Calculated properties

PtI₂ (P-1) / r2SCAN+rVV10 / density 7.56 g/cm³ / cohesive energy 3.13 eV/atom; vs experiment: PtI2 (P21/c): density = 7.65 g/cm³; PtI2 (phase not stated): cohesive energy = 2.87 eV per atom (heats of formation)